Simulation summary

a fit to the RPA's screening (on r²SCAN's bands) gives defect chalcopyrite zinc aluminum selenide an inverse range of the screening of 1.20 Å⁻¹.